Calculated properties

CaPtSi3 in I4mm by r2SCAN with spin–orbit coupling (remark: The undoped crystal's own electrons and holes change the coefficient by 10 μV/K or more up to 10²¹ per cm³ at 300 K, up to 10²¹ at 600 K and up to 10²¹ at 900 K, and the second set's often at heavier doping and lower temperature too. Those values, of which some even have their sign reversed, hang on the overlap, and on giving electrons and holes the same relaxation time) -> intrinsic a-axis thermopower at room temperature -3 μV K⁻¹, intrinsic a-axis thermopower at 600 K -5 μV K⁻¹, intrinsic a-axis thermopower at 900 K -8 μV K⁻¹, intrinsic Seebeck coefficient along the c axis at room temperature 3 μV K⁻¹, intrinsic Seebeck coefficient along the c axis at 600 K 5 μV K⁻¹, intrinsic Seebeck coefficient along the c axis at 900 K 8 μV K⁻¹
Ca3HfZr2N6 in C2/m by r2SCAN with spin–orbit coupling (remark: The undoped crystal's own electrons and holes change the coefficient by 10 μV/K or more up to 10¹⁸ per cm³ at 900 K, and the second set's often at heavier doping and lower temperature too. Those values hang on the gap, and on giving electrons and holes the same relaxation time. r2SCAN usually makes a gap too narrow. HSE06 gives these bands a gap of 1.38 eV) -> Seebeck coefficient along the maximum-conductivity direction at zero doping and T = 600 K -193 μV K⁻¹, Seebeck coefficient along the maximum-conductivity direction at zero doping and T = 900 K -168 μV K⁻¹, intrinsic Seebeck coefficient along the second most conductive axis at 600 K -191 μV K⁻¹, intrinsic Seebeck coefficient along the second most conductive axis at 900 K -168 μV K⁻¹, undoped Seebeck coefficient along the third-best conducting direction at 600 K -468 μV K⁻¹, undoped Seebeck coefficient along the third-best conducting direction at 900 K -346 μV K⁻¹
TeSe in P1 by r2SCAN with spin–orbit coupling (remark: The undoped crystal's own electrons and holes change the coefficient by 10 μV/K or more up to 10¹⁸ per cm³ at 600 K and up to 10¹⁹ at 900 K, and the second set's often at heavier doping and lower temperature too. Those values hang on the gap, and on giving electrons and holes the same relaxation time. r2SCAN usually makes a gap too narrow. HSE06 gives these bands a gap of 0.86 eV) -> undoped Seebeck coefficient along the third-best conducting direction at room temperature -375 μV K⁻¹
Rh2UO6 in P42/mnm by r2SCAN with spin–orbit coupling (remark: The undoped crystal's own electrons and holes change the coefficient by 10 μV/K or more up to 10¹⁹ per cm³ at 600 K and up to 10²⁰ at 900 K, and the second set's often at heavier doping and lower temperature too. Those values hang on the gap, and on giving electrons and holes the same relaxation time. r2SCAN usually makes a gap too narrow. HSE06 gives these bands a gap of 1.96 eV) -> Seebeck coefficient S of the undoped material at room temperature 744 μV K⁻¹, Seebeck coefficient S of the undoped material at 600 K 453 μV K⁻¹, Seebeck coefficient S of the undoped material at 900 K 337 μV K⁻¹
In5S5Br in Pmn21 by r2SCAN with spin–orbit coupling -> intrinsic a-axis thermopower at 900 K -269 μV K⁻¹, undoped thermopower at 900 K with ∇T along b -447 μV K⁻¹, intrinsic Seebeck coefficient along the c axis at 900 K 218 μV K⁻¹
K2AuP in Cmcm by HSE06 with spin–orbit coupling -> Seebeck coefficient S of the undoped material at 900 K -681 μV K⁻¹
BeSnAsP in Cc by r2SCAN with spin–orbit coupling (remark: The undoped crystal's own electrons and holes change the coefficient by 10 μV/K or more up to 10¹⁸ per cm³ at 900 K, and the second set's often at heavier doping and lower temperature too. Those values hang on the gap, and on giving electrons and holes the same relaxation time. r2SCAN usually makes a gap too narrow. HSE06 gives these bands a gap of 1.34 eV) -> Seebeck coefficient along the maximum-conductivity direction at zero doping and T = 600 K 159 μV K⁻¹, Seebeck coefficient along the maximum-conductivity direction at zero doping and T = 900 K 70 μV K⁻¹, intrinsic Seebeck coefficient along the second most conductive axis at 600 K -322 μV K⁻¹, intrinsic Seebeck coefficient along the second most conductive axis at 900 K -175 μV K⁻¹, undoped Seebeck coefficient along the third-best conducting direction at 600 K 257 μV K⁻¹, undoped Seebeck coefficient along the third-best conducting direction at 900 K 245 μV K⁻¹
orthorhombic Cd2SnO4 by r2SCAN with spin–orbit coupling (remark: The undoped crystal's own electrons and holes change the coefficient by 10 μV/K or more up to 10¹⁸ per cm³ at 900 K, and the second set's often at heavier doping and lower temperature too. Those values hang on the gap, and on giving electrons and holes the same relaxation time. r2SCAN usually makes a gap too narrow. HSE06 gives these bands a gap of 2.05 eV) -> Seebeck coefficient S of the undoped material at 900 K -528 μV K⁻¹
As2Se3 in R-3m by r2SCAN with spin–orbit coupling (remark: The undoped crystal's own electrons and holes change the coefficient by 10 μV/K or more up to 10¹⁸ per cm³ at 600 K and up to 10¹⁹ at 900 K, and the second set's often at heavier doping and lower temperature too. Those values, of which some even have their sign reversed, hang on the gap, and on giving electrons and holes the same relaxation time. r2SCAN usually makes a gap too narrow. HSE06 gives these bands a gap of 0.74 eV) -> Seebeck coefficient S of the undoped material at room temperature -244 μV K⁻¹, Seebeck coefficient S of the undoped material at 600 K -116 μV K⁻¹, Seebeck coefficient S of the undoped material at 900 K -81 μV K⁻¹
Cu2HfS3 in P2_1/m by r2SCAN with spin–orbit coupling (remark: The undoped crystal's own electrons and holes change the coefficient by 10 μV/K or more up to 10¹⁸ per cm³ at 600 K and up to 10¹⁹ at 900 K, and the second set's often at heavier doping and lower temperature too. Those values hang on the gap, and on giving electrons and holes the same relaxation time. r2SCAN usually makes a gap too narrow) -> Seebeck coefficient S of the undoped material at 600 K 51 μV K⁻¹
SrWN3 in P1 by r2SCAN with spin–orbit coupling (remark: The undoped crystal's own electrons and holes change the coefficient by 10 μV/K or more up to 10¹⁸ per cm³ at 900 K, and the second set's often at heavier doping and lower temperature too. Those values hang on the gap, and on giving electrons and holes the same relaxation time. r2SCAN usually makes a gap too narrow. HSE06 gives these bands a gap of 1.92 eV) -> Seebeck coefficient along the maximum-conductivity direction at zero doping and T = 600 K -567 μV K⁻¹, Seebeck coefficient along the maximum-conductivity direction at zero doping and T = 900 K -503 μV K⁻¹, intrinsic Seebeck coefficient along the second most conductive axis at 600 K 16 μV K⁻¹, intrinsic Seebeck coefficient along the second most conductive axis at 900 K -20 μV K⁻¹, undoped Seebeck coefficient along the third-best conducting direction at 600 K 556 μV K⁻¹, undoped Seebeck coefficient along the third-best conducting direction at 900 K 571 μV K⁻¹
AgCuGa2Te2Se2 in C2 by r2SCAN with spin–orbit coupling (remark: The undoped crystal's own electrons and holes change the coefficient by 10 μV/K or more up to 10¹⁸ per cm³ at 600 K and up to 10¹⁹ at 900 K, and the second set's often at heavier doping and lower temperature too. Those values, of which some even have their sign reversed, hang on the gap, and on giving electrons and holes the same relaxation time. r2SCAN usually makes a gap too narrow. HSE06 gives these bands a gap of 1.07 eV) -> Seebeck coefficient along the maximum-conductivity direction at zero doping and T = 300 K -568 μV K⁻¹, Seebeck coefficient along the maximum-conductivity direction at zero doping and T = 600 K -309 μV K⁻¹, Seebeck coefficient along the maximum-conductivity direction at zero doping and T = 900 K -212 μV K⁻¹, intrinsic Seebeck coefficient along the second most conductive axis at room temperature -658 μV K⁻¹, intrinsic Seebeck coefficient along the second most conductive axis at 600 K -329 μV K⁻¹, intrinsic Seebeck coefficient along the second most conductive axis at 900 K -226 μV K⁻¹